With PET-OMat-S (machine-learned potential), we obtain for ordered Sr0.5Ca0.5Cd [Amm2] a lowest optical-branch frequency at the BZ center (negative for an imaginary mode) of 60.05 cm⁻¹. Calculations on Mo2Se6Ti [P3m1] (-0.5% biaxial strain in the (0001) plane) with rVV10 yield a lowest optical-branch frequency at the BZ center (negative for an imaginary mode) of 20.22 cm⁻¹. Calculations on AgTi2 [Cmcm] with DFT (r2SCAN) yield a volume per atom of 17 A^3/atom. Calculations on LiBaP [P63/mmc] with HSE06 + SOC yield an undoped electrical conductivity over relaxation time at 900 K of 0.00037 ×10¹⁸ per Ω m s. With r2SCAN+rVV10, we obtain for a-SiSrAlOx (Si:Sr:Al = 57:24:19) (remark: a learned potential made the glass) a material density of 2.97 g cm⁻³. Calculations on In2AlF9 [P321] with DFT (r2SCAN) yield an E_f of -3.1 eV/atom. Calculations on the Sr_{i} defect in GeO5Sr3 [P4/ncc] with hybrid DFT (HSE06) (remark: further charges may be stable) yield a transition level (2+/0) above E_v of 3.20 eV and a transition level (2+/0) below E_c of 1.42 eV. With r2SCAN+U+rVV10, we obtain for Br6Li2Mo [R-3] a net magnetic moment μ of 0.2 μB/atom. With r2SCAN+rVV10 with HSE06 band edges, we obtain for a bilayer with SnSe2 on top of HfNCl a conduction band offset of SnSe2 with respect to HfNCl of -0.964 eV. With DFT (r2SCAN), we obtain for Y2MgHfO6 [P21/c] a maximum polar-mode LO frequency ω_LO of 687 cm⁻¹. With DFT (r2SCAN), we obtain for Ru4B [P-6m2] an E_f of -0.1 eV/atom. With r2SCAN+U, we obtain for CoO6PdPt2 [Cmmm] (at 300 K) a phononic part of the thermal conductivity of 27 W/(m K), a lattice thermal conductivity κ_l in the absence of isotopic disorder of 28 W/(m K), a lattice thermal conductivity at a grain size of 100 nm of 13 W/(m K), a thermal diffusivity due to phonons of 10 mm²/s, an isochoric heat capacity per unit volume of 2.71 MJ/(m³ K) and a heat-capacity-weighted anharmonic linewidth (% of frequency) of 1.0.